{"formula": "AuGe5Y8", "sg": "I-4", "xc": "DFT-r2SCAN", "ρλ along the worst axis [×10⁻¹⁶ Ω m²]": 82.7}
{"formula": "Y6SiAs2Se3", "sg": "C2/m", "xc": "DFT-r2SCAN", "ρλ along the worst axis [×10⁻¹⁶ Ω m²]": 25.3}
{"formula": "AuLa2Ru", "sg": "P4/mmm", "xc": "DFT-r2SCAN", "ρλ along the worst axis [×10⁻¹⁶ Ω m²]": 15.7}
{"formula": "Cs3Rb2US6", "sg": "C2/m", "xc": "r²SCAN+rVV10", "ρλ along the worst axis [×10⁻¹⁶ Ω m²]": 366, "spin polarization of the current [%]": -100}
{"formula": "CoIr6Pt", "sg": "C2/m", "xc": "DFT-r2SCAN", "ρλ along the worst axis [×10⁻¹⁶ Ω m²]": 8.66, "spin polarization of the current [%]": -37}
{"formula": "Ca3NiSb3", "sg": "C2/m", "xc": "r²SCAN+rVV10", "ρλ along the worst axis [×10⁻¹⁶ Ω m²]": 57.5}
{"formula": "Sc6ZnP2S3", "sg": "C2/m", "xc": "DFT-r2SCAN", "ρλ along the worst axis [×10⁻¹⁶ Ω m²]": 39.3}
{"formula": "HfPRu", "sg": "Pnma", "xc": "DFT-r2SCAN", "ρλ along the worst axis [×10⁻¹⁶ Ω m²]": 20.8}
{"formula": "Al2Ir2MgMnTi2", "sg": "P-4m2", "xc": "DFT-r2SCAN", "ρλ along the worst axis [×10⁻¹⁶ Ω m²]": 67.9}
{"formula": "Ga2PdPt", "sg": "P21", "xc": "DFT-r2SCAN", "ρλ along the worst axis [×10⁻¹⁶ Ω m²]": 25.3}
{"formula": "Sr2Pd3Sn4Ge", "sg": "P-4m2", "xc": "DFT-r2SCAN", "ρλ along the worst axis [×10⁻¹⁶ Ω m²]": 60.5}
{"formula": "YbAl2Si2O8", "sg": "P-3c1", "xc": "DFT-r2SCAN", "ρλ along the worst axis [×10⁻¹⁶ Ω m²]": 420}
{"formula": "AuIn3Sn", "sg": "C2/m", "xc": "DFT-r2SCAN", "ρλ along the worst axis [×10⁻¹⁶ Ω m²]": 16.8}
{"formula": "HfAg4", "sg": "I4/m", "xc": "DFT-r2SCAN", "ρλ along the worst axis [×10⁻¹⁶ Ω m²]": 30.5}
{"formula": "CdHLiPt2", "sg": "P4/mmm", "xc": "DFT-r2SCAN", "ρλ along the worst axis [×10⁻¹⁶ Ω m²]": 11.9}
{"formula": "Au6La2Sr", "sg": "P6/mmm", "xc": "DFT-r2SCAN", "ρλ along the worst axis [×10⁻¹⁶ Ω m²]": 20.2}
{"formula": "HfTaCAs", "sg": "P-6m2", "xc": "DFT-r2SCAN", "ρλ along the worst axis [×10⁻¹⁶ Ω m²]": 58.7}
{"formula": "BaPd2Sb2", "sg": "P21/m", "xc": "r²SCAN+rVV10", "ρλ along the worst axis [×10⁻¹⁶ Ω m²]": 64.8}
{"formula": "LaNiZn2", "sg": "Cmcm", "xc": "DFT-r2SCAN", "ρλ along the worst axis [×10⁻¹⁶ Ω m²]": 27.4}